First-principles data

When Li on the Zn site (Li_Zn) in 4H-ZnS in #186 (Wyckoff site 2b, x = 1/3, y = 2/3, z = 0.25) is calculated with DD-RSH-CAM (remark: further charges may be stable), the ε(+1/−1) − Ev is 0.56 eV and the Ec − ε(+1/−1) is 3.57 eV.

We ran r2SCAN+rVV10 on CsLuHgTe3 in #63 and found that its formation energy is -1.12 eV per atom.

When LiAlSn2O6 in #146 is calculated with r2SCAN meta-GGA, the lowest optical phonon frequency at Γ (imaginary shown as negative) is 178.1 1/cm, the direction-averaged optical dielectric constant is 3.732, the mean long-wavelength refractive index is 1.932 and the extraordinary minus ordinary refractive index is -0.009.

When an I41/amd TiO2(112)/Pnma SrCaSn(001) junction is calculated with r2SCAN+rVV10, the ideal work of separation (W_sep) is 1.31 J m⁻², the shortest film–substrate distance is 2.23 Å and the dipole potential step across the interface is 2.22 eV.

When YZnSn in #194 is calculated with r2SCAN meta-GGA, the Y root mean square displacement (1D RMSD) at 0 K is 0.040 Å, the Zn root mean square displacement (1D RMSD) at 0 K is 0.047 Å and the Sn root mean square displacement (1D RMSD) at 0 K is 0.037 Å.

When PbCrSbO6 in P-31c is calculated with r2SCAN+U shifted to the HSE06 gap, the n(E ⊥ c) at 589 nm is 2.51 and the refractive index at 589 nm for light polarized along c is 2.50.

We ran PET-OMat-S (machine-learned potential) on Ru2Ni2Cu2AlGa in #99 and found that its C44 is 113.2 GPa and its Poisson's ratio from the Hill-averaged bulk and shear moduli is 0.353.

We ran r2SCAN+U on Ag2CuF6 in #14 and found that its minimum copper–fluorine bond distance d_min is 1.91 Å and its minimum silver–fluorine bond distance d_min is 2.08 Å.

We ran r2SCAN+rVV10 on C5H11CuNO7S in #4 and found that its absolute value of the nuclear quadrupole coupling constant of copper is 79.5 MHz, its highest Cu NQR frequency is 39.9 MHz, its S-site Vzz is -28.0 ×10²¹ V/m², its quadrupole asymmetry parameter for sulfur is 0.63, its absolute value of the nuclear quadrupole coupling constant of sulfur is 46.9 MHz and its highest S NQR frequency is 25.0 MHz.

When Hf2AlGe in #11 is calculated with r2SCAN meta-GGA, the Al-site Vzz is -1.52 ×10²¹ V/m², the quadrupole asymmetry parameter for aluminum is 0.85, the absolute value of the nuclear quadrupole coupling constant of aluminum is 5.40 MHz, the highest Al NQR frequency is 1.46 MHz, the Ge-site Vzz is 1.81 ×10²¹ V/m² and the quadrupole asymmetry parameter for germanium is 0.18.

When Ni9IrGe2 in #123 is calculated with r2SCAN meta-GGA, the intensity reflection coefficient at 450 nm is 60 %, the intensity reflection coefficient at 550 nm is 66 %, the intensity reflection coefficient at 633 nm is 68 % and the intensity reflection coefficient at 650 nm is 69 %.

We ran a dielectric-dependent hybrid + SOC on β-Al1.25Ga0.75O3/β-Al0.75In0.25GaO3 on β-Ga2O3(010) (remark: this method failed a lab check: barrier for holes) and found that its valence band offset ΔEv (positive if lower in β-Al0.75In0.25GaO3) is -0.054 eV.

When a neutral vacant N site (Va_N) in SrWN3 in #12 (at the N-rich extreme) is calculated with r2SCAN meta-GGA, the formation energy E_f is 0.04 eV.

We ran PBE0 on Lu2Zr2O7 in C2/m and found that its volume per atom is 15.8 A^3/atom.

When Ni2Ir in #71 is calculated with r2SCAN meta-GGA, the theoretical electronic band gap is 0.00 eV.

When O vacancy in Na2BeB2O5 in C2/c (site 8f at 0.16 0.33 0.66) is calculated with HSE06 hybrid DFT (remark: further charges may be stable), the ε(+2/+1) − Ev is 2.76 eV, the Ec − ε(+2/+1) is 4.00 eV, the ε(+1/0) − Ev is 3.43 eV and the donor ionization energy (+1/0) is 3.33 eV.